First-principles data

When SrCo(SO4)2 (R-3) is calculated with r2SCAN+U, the magnetic Curie temperature is 0.79 K, the MFA critical temperature Tc is 1.4 K, the ΘCW is 1.4 K, the magnon energy bandwidth is 0.36 meV, the stiffness constant D in the magnon dispersion E = Dq² is 0.48 meV Å² and the exchange stiffness constant Aex is 0.00 pJ/m. When SrMn2O6 (P-31m, No. 162) is calculated with DFT (r2SCAN), the magnetic Curie temperature is 367 K, the MFA critical temperature Tc is 674 K, the ΘCW is 674 K and the magnon energy bandwidth is 351 meV. When Rb4VSe4 (P4_2/nmc, No. 137) is calculated with r2SCAN+rVV10, the magnetic Curie temperature is 2.8 K, the MFA critical temperature Tc is 3.7 K, the ΘCW is 3.7 K, the magnon energy bandwidth is 3.8 meV, the stiffness constant D in the magnon dispersion E = Dq² is 18 meV Å² and the exchange stiffness constant Aex is 0.02 pJ/m. When K3Li2ScF9 (P-3m1) is calculated with DFT (r2SCAN), the magnetic Curie temperature is 137 K, the MFA critical temperature Tc is 345 K, the ΘCW is 345 K and the magnon energy bandwidth is 921 meV. We ran r2SCAN+U on RaMn2F6 (P-31m, No. 162) and found that its magnetic Curie temperature is 8.6 K, its MFA critical temperature Tc is 20 K, its ΘCW is 20 K, its magnon energy bandwidth is 4.1 meV, its stiffness constant D in the magnon dispersion E = Dq² is 1.7 meV Å² and its exchange stiffness constant Aex is 0.04 pJ/m. When inverse spinel Ni2FeS4 (Imma, No. 74) is calculated with DFT (r2SCAN), the magnetic Curie temperature is 286 K, the MFA critical temperature Tc is 405 K, the ΘCW is 405 K and the magnon energy bandwidth is 268 meV. When double perovskite Sr2MgOsO6 is calculated with DFT (r2SCAN), the magnetic Curie temperature is 189 K, the MFA critical temperature Tc is 273 K, the ΘCW is 273 K and the magnon energy bandwidth is 123 meV. We ran r2SCAN+U+rVV10 on CrVI6 (C2/c, No. 15) and found that its magnetic Curie temperature is 73 K, its MFA critical temperature Tc is 126 K, its ΘCW is 120 K, its magnon energy bandwidth is 47 meV, its stiffness constant D in the magnon dispersion E = Dq² is 78 meV Å² and its exchange stiffness constant Aex is 0.56 pJ/m. We ran r2SCAN+U on InMoO4 (Cmmm, No. 65) and found that its magnetic Curie temperature is 12 K, its MFA critical temperature Tc is 76 K, its ΘCW is 76 K, its magnon energy bandwidth is 100 meV, its stiffness constant D in the magnon dispersion E = Dq² is 15 meV Å² and its exchange stiffness constant Aex is 0.08 pJ/m. When NbVMoFe (F-43m, No. 216) is calculated with DFT (r2SCAN), the magnetic Curie temperature is 867 K, the MFA critical temperature Tc is 1050 K, the ΘCW is -716 K and the magnon energy bandwidth is 831 meV. When La4Mn3TiO12 (P-1, No. 2) is calculated with r2SCAN+U, the magnetic Curie temperature is 195 K, the MFA critical temperature Tc is 402 K, the ΘCW is 329 K, the magnon energy bandwidth is 115 meV, the stiffness constant D in the magnon dispersion E = Dq² is 76 meV Å² and the exchange stiffness constant Aex is 1.6 pJ/m. We ran DFT (r2SCAN) on VOs (Pm-3m, No. 221) and found that its magnetic Curie temperature is 521 K, its MFA critical temperature Tc is 591 K, its ΘCW is 591 K and its magnon energy bandwidth is 819 meV.